Computed values

hafnium titanate (HfTiO4) [P-1, No. 2] by r²SCAN shifted to the HSE06 gap → long-wavelength index of refraction 2.20, high-frequency dielectric constant ε∞ 4.83, n(589 nm) 2.25, long-wavelength refractive-index anisotropy 0.112, optical birefringence at 589 nm 0.123, Abbe number (νd) 31; vs experiment: HfTiO4 (orthorhombic, Pbcn): refractive index = 2.08 (film, at 550 nm, as deposited, XPS Hf:Ti 0.48:0.52)
Eu5Re2O12 [C2/m, No. 12] by HSE06 → calculated band gap in one spin channel 3.03 eV
a-BaTiO3/4H-SiC interface by r²SCAN with hybrid band edges (remark: a learned potential made the glass) → valence band offset (VBO, hole barrier) 2.357 eV
K2MgSiO4 [Pca21, No. 29] by r²SCAN → occupation n_3p per K atom 6.0, potassium 3p band centre (filled states only, valence band top at zero) -12.04 eV, occupation n_3p per Si atom 0.9, silicon 3p band centre (filled states only, valence band top at zero) -3.24 eV, occupation n_2p per O atom 5.3, oxygen 2p band centre (filled states only, valence band top at zero) -1.74 eV
MgHf5Co6 [Immm] by r²SCAN → electric field gradient Vzz at Mg -0.23 ×10²¹ V/m², asymmetry parameter of the electric field gradient at Mg 0.02, Mg quadrupolar coupling magnitude 1.12 MHz, max. NQR freq. (Mg) 0.337 MHz
NaDyS2 [R-3m, No. 166] by r²SCAN → high-frequency dielectric constant ε∞ 4.81, ε0 − ε∞ 7.92, index of refraction (n) 2.19, optical birefringence 0.271, normal-incidence reflectivity from ε∞ 0.140, electronic polarisability 12.1 Å³ per formula unit
Zn3InAlO6 [R3m] by HSE06 → calculated minimum vertical gap between the valence and conduction bands 3.11 eV, mass density 5.71 g cm⁻³, energy relative to the most stable decomposition products 34 meV atom⁻¹
LuAu2 [I4/mmm, No. 139] by r²SCAN → maximum ρλ over the transport axes 16.3 ×10⁻¹⁶ Ω m²